* half-Heusler ScPtSb in F-43m, #216, free holes: r2SCAN + SOC (remark: The undoped crystal's own electrons and holes change the coefficient by 10 μV/K or more up to 10¹⁸ per cm³ at 600 K and up to 10¹⁹ at 900 K, and the second set's often at heavier doping and lower temperature too. Those values hang on the gap, and on giving electrons and holes the same relaxation time. HSE06 gives these bands a gap of 0.79 eV) thermoelectric power (TEP) at 600 K with doping of 1e+18 per cubic centimetre 463 uV/K, thermoelectric power (TEP) at 600 K with doping of 1e+19 per cubic centimetre 327 uV/K, thermoelectric power (TEP) at 600 K with doping of 1e+20 per cubic centimetre 152 uV/K, thermoelectric power (TEP) at 600 K with doping of 1e+21 per cubic centimetre 53 uV/K
* spinel Li2ZnCl4, free holes: HSE06 + SOC thermoelectric power (TEP) at 600 K with doping of 1e+18 per cubic centimetre 791 uV/K, thermoelectric power (TEP) at 600 K with doping of 1e+19 per cubic centimetre 593 uV/K, thermoelectric power (TEP) at 600 K with doping of 1e+20 per cubic centimetre 395 uV/K, thermoelectric power (TEP) at 600 K with doping of 1e+21 per cubic centimetre 200 uV/K
* α-P3N5 in C2/c, electrons: HSE06 + SOC thermoelectric power (TEP) at 600 K with doping of 1e+18 per cubic centimetre -686 uV/K, thermoelectric power (TEP) at 600 K with doping of 1e+19 per cubic centimetre -488 uV/K, thermoelectric power (TEP) at 600 K with doping of 1e+20 per cubic centimetre -291 uV/K
* Bi2Te2O7 in C2/m, electrons: r2SCAN + SOC thermoelectric power (TEP) at 600 K with doping of 1e+18 per cubic centimetre -708 uV/K, thermoelectric power (TEP) at 600 K with doping of 1e+19 per cubic centimetre -511 uV/K, thermoelectric power (TEP) at 600 K with doping of 1e+20 per cubic centimetre -318 uV/K, thermoelectric power (TEP) at 600 K with doping of 1e+21 per cubic centimetre -143 uV/K
* Be1 Cu2 Ge1 Te4 in I-4, #82, free holes: HSE06 + SOC thermoelectric power (TEP) at 600 K with doping of 1e+18 per cubic centimetre 465 uV/K, thermoelectric power (TEP) at 600 K with doping of 1e+19 per cubic centimetre 320 uV/K, thermoelectric power (TEP) at 600 K with doping of 1e+20 per cubic centimetre 154 uV/K, thermoelectric power (TEP) at 600 K with doping of 1e+21 per cubic centimetre 58 uV/K
* Ba6 S2 Se3 Te1 in C2/m, #12, free holes: r2SCAN + SOC thermoelectric power (TEP) at 600 K with doping of 1e+18 per cubic centimetre 564 uV/K, thermoelectric power (TEP) at 600 K with doping of 1e+19 per cubic centimetre 367 uV/K, thermoelectric power (TEP) at 600 K with doping of 1e+20 per cubic centimetre 182 uV/K, thermoelectric power (TEP) at 600 K with doping of 1e+21 per cubic centimetre 71 uV/K
* Cs1 F2 H4 N1 in Pnma, #62, free holes: HSE06 + SOC (remark: The holes are so heavy that they may hop rather than move in bands, which the calculation assumes) thermoelectric power (TEP) at 600 K with doping of 1e+18 per cubic centimetre 826 uV/K, thermoelectric power (TEP) at 600 K with doping of 1e+19 per cubic centimetre 628 uV/K, thermoelectric power (TEP) at 600 K with doping of 1e+20 per cubic centimetre 430 uV/K, thermoelectric power (TEP) at 600 K with doping of 1e+21 per cubic centimetre 236 uV/K
* FeB-type HfSi, free holes: HSE06 + SOC thermoelectric power (TEP) at 600 K with doping of 1e+18 per cubic centimetre -30 uV/K, thermoelectric power (TEP) at 600 K with doping of 1e+19 per cubic centimetre -30 uV/K, thermoelectric power (TEP) at 600 K with doping of 1e+20 per cubic centimetre -27 uV/K, thermoelectric power (TEP) at 600 K with doping of 1e+21 per cubic centimetre 19 uV/K
* Ba1 Hg1 Sn1 in P63/mmc, #194, n-type conduction: HSE06 + SOC thermoelectric power (TEP) at 600 K with doping of 1e+18 per cubic centimetre -15 uV/K, thermoelectric power (TEP) at 600 K with doping of 1e+19 per cubic centimetre -18 uV/K, thermoelectric power (TEP) at 600 K with doping of 1e+20 per cubic centimetre -51 uV/K, thermoelectric power (TEP) at 600 K with doping of 1e+21 per cubic centimetre -77 uV/K
* Li1 Si1 in I41/a, #88, n-type conduction: r2SCAN + SOC (remark: The undoped crystal's own electrons and holes change the coefficient by 10 μV/K or more up to 10¹⁹ per cm³ at 300 K, up to 10²⁰ at 600 K and up to 10²⁰ at 900 K, and the second set's often at heavier doping and lower temperature too. Those values hang on the gap, and on giving electrons and holes the same relaxation time. r2SCAN usually makes a gap too narrow. HSE06 gives these bands a gap of 0.23 eV) thermoelectric power (TEP) at 600 K with doping of 1e+18 per cubic centimetre -43 uV/K, thermoelectric power (TEP) at 600 K with doping of 1e+19 per cubic centimetre -84 uV/K, thermoelectric power (TEP) at 600 K with doping of 1e+20 per cubic centimetre -189 uV/K, thermoelectric power (TEP) at 600 K with doping of 1e+21 per cubic centimetre -84 uV/K
* KMgH9C2O10 in P-1, #2, free holes: HSE06 + SOC (remark: The holes are so heavy that they may hop rather than move in bands, which the calculation assumes) thermoelectric power (TEP) at 600 K with doping of 1e+18 per cubic centimetre 802 uV/K, thermoelectric power (TEP) at 600 K with doping of 1e+19 per cubic centimetre 604 uV/K, thermoelectric power (TEP) at 600 K with doping of 1e+20 per cubic centimetre 405 uV/K, thermoelectric power (TEP) at 600 K with doping of 1e+21 per cubic centimetre 199 uV/K
* Cl4 Ga1 Na1 in P212121, #19, free holes: HSE06 + SOC (remark: The holes are so heavy that they may hop rather than move in bands, which the calculation assumes) thermoelectric power (TEP) at 600 K with doping of 1e+18 per cubic centimetre 794 uV/K, thermoelectric power (TEP) at 600 K with doping of 1e+19 per cubic centimetre 596 uV/K, thermoelectric power (TEP) at 600 K with doping of 1e+20 per cubic centimetre 398 uV/K, thermoelectric power (TEP) at 600 K with doping of 1e+21 per cubic centimetre 204 uV/K
* β-SrSi2 in I41/amd, #141, free holes: HSE06 + SOC thermoelectric power (TEP) at 600 K with doping of 1e+18 per cubic centimetre -3 uV/K, thermoelectric power (TEP) at 600 K with doping of 1e+19 per cubic centimetre -3 uV/K, thermoelectric power (TEP) at 600 K with doping of 1e+20 per cubic centimetre -3 uV/K, thermoelectric power (TEP) at 600 K with doping of 1e+21 per cubic centimetre -1 uV/K
* As2 Ba3 P1 in P-62m, #189, free holes: HSE06 + SOC thermoelectric power (TEP) at 600 K with doping of 1e+18 per cubic centimetre 627 uV/K, thermoelectric power (TEP) at 600 K with doping of 1e+19 per cubic centimetre 431 uV/K, thermoelectric power (TEP) at 600 K with doping of 1e+20 per cubic centimetre 249 uV/K, thermoelectric power (TEP) at 600 K with doping of 1e+21 per cubic centimetre 132 uV/K
* Au2 Ge1 Se4 Sr1 in I222, #23, n-type conduction: r2SCAN + SOC (remark: The undoped crystal's own electrons and holes change the coefficient by 10 μV/K or more up to 10¹⁸ per cm³ at 900 K, and the second set's often at heavier doping and lower temperature too. Those values hang on the gap, and on giving electrons and holes the same relaxation time. r2SCAN usually makes a gap too narrow. HSE06 gives these bands a gap of 1.11 eV) thermoelectric power (TEP) at 600 K with doping of 1e+18 per cubic centimetre -520 uV/K, thermoelectric power (TEP) at 600 K with doping of 1e+19 per cubic centimetre -328 uV/K, thermoelectric power (TEP) at 600 K with doping of 1e+20 per cubic centimetre -156 uV/K, thermoelectric power (TEP) at 600 K with doping of 1e+21 per cubic centimetre -73 uV/K
* Si2Se3S in Cm, holes: r2SCAN + SOC thermoelectric power (TEP) at 600 K with doping of 1e+18 per cubic centimetre 705 uV/K, thermoelectric power (TEP) at 600 K with doping of 1e+19 per cubic centimetre 507 uV/K, thermoelectric power (TEP) at 600 K with doping of 1e+20 per cubic centimetre 310 uV/K, thermoelectric power (TEP) at 600 K with doping of 1e+21 per cubic centimetre 124 uV/K
* Hg1 Mg3 Se4 in Pmn21, #31, n-type conduction: HSE06 + SOC thermoelectric power (TEP) at 600 K with doping of 1e+18 per cubic centimetre -380 uV/K, thermoelectric power (TEP) at 600 K with doping of 1e+19 per cubic centimetre -193 uV/K, thermoelectric power (TEP) at 600 K with doping of 1e+20 per cubic centimetre -62 uV/K
* Mg1 O6 Ta2 in Pbcn, #60, n-type conduction: HSE06 + SOC thermoelectric power (TEP) at 600 K with doping of 1e+18 per cubic centimetre -770 uV/K, thermoelectric power (TEP) at 600 K with doping of 1e+19 per cubic centimetre -572 uV/K, thermoelectric power (TEP) at 600 K with doping of 1e+20 per cubic centimetre -374 uV/K, thermoelectric power (TEP) at 600 K with doping of 1e+21 per cubic centimetre -181 uV/K
* Hf1 O8 S2 in Pnma, #62, n-type conduction: HSE06 + SOC thermoelectric power (TEP) at 600 K with doping of 1e+18 per cubic centimetre -714 uV/K, thermoelectric power (TEP) at 600 K with doping of 1e+19 per cubic centimetre -516 uV/K, thermoelectric power (TEP) at 600 K with doping of 1e+20 per cubic centimetre -318 uV/K, thermoelectric power (TEP) at 600 K with doping of 1e+21 per cubic centimetre -126 uV/K
* 4H-SnSe2, n-type conduction: r2SCAN + SOC (remark: The undoped crystal's own electrons and holes change the coefficient by 10 μV/K or more up to 10¹⁸ per cm³ at 600 K and up to 10¹⁹ at 900 K, and the second set's often at heavier doping and lower temperature too. Those values hang on the gap, and on giving electrons and holes the same relaxation time. r2SCAN usually makes a gap too narrow. HSE06 gives these bands a gap of 1.03 eV) thermoelectric power (TEP) at 600 K with doping of 1e+18 per cubic centimetre -532 uV/K, thermoelectric power (TEP) at 600 K with doping of 1e+19 per cubic centimetre -348 uV/K, thermoelectric power (TEP) at 600 K with doping of 1e+20 per cubic centimetre -166 uV/K, thermoelectric power (TEP) at 600 K with doping of 1e+21 per cubic centimetre -57 uV/K
* MgBe2Te3 in Cc, holes: HSE06 + SOC thermoelectric power (TEP) at 600 K with doping of 1e+18 per cubic centimetre 562 uV/K, thermoelectric power (TEP) at 600 K with doping of 1e+19 per cubic centimetre 366 uV/K, thermoelectric power (TEP) at 600 K with doping of 1e+20 per cubic centimetre 185 uV/K, thermoelectric power (TEP) at 600 K with doping of 1e+21 per cubic centimetre 63 uV/K
* Cu2 Nb8 O21 in C2/m, #12, free holes: r2SCAN + SOC (remark: The undoped crystal's own electrons and holes change the coefficient by 10 μV/K or more up to 10¹⁸ per cm³ at 600 K and up to 10¹⁹ at 900 K, and the second set's often at heavier doping and lower temperature too. Those values, of which some even have their sign reversed, hang on the gap, and on giving electrons and holes the same relaxation time. r2SCAN usually makes a gap too narrow. HSE06 gives these bands a gap of 2.09 eV; The holes are so heavy that they may hop rather than move in bands, which the calculation assumes) thermoelectric power (TEP) at 600 K with doping of 1e+18 per cubic centimetre 765 uV/K, thermoelectric power (TEP) at 600 K with doping of 1e+19 per cubic centimetre 599 uV/K, thermoelectric power (TEP) at 600 K with doping of 1e+20 per cubic centimetre 400 uV/K, thermoelectric power (TEP) at 600 K with doping of 1e+21 per cubic centimetre 197 uV/K
* Ba3WO6 in Fm-3m, holes: r2SCAN + SOC thermoelectric power (TEP) at 600 K with doping of 1e+18 per cubic centimetre 888 uV/K, thermoelectric power (TEP) at 600 K with doping of 1e+19 per cubic centimetre 690 uV/K, thermoelectric power (TEP) at 600 K with doping of 1e+20 per cubic centimetre 491 uV/K, thermoelectric power (TEP) at 600 K with doping of 1e+21 per cubic centimetre 292 uV/K
* α-Mg2GeO4, free holes: HSE06 + SOC thermoelectric power (TEP) at 600 K with doping of 1e+18 per cubic centimetre 760 uV/K, thermoelectric power (TEP) at 600 K with doping of 1e+19 per cubic centimetre 561 uV/K, thermoelectric power (TEP) at 600 K with doping of 1e+20 per cubic centimetre 364 uV/K, thermoelectric power (TEP) at 600 K with doping of 1e+21 per cubic centimetre 174 uV/K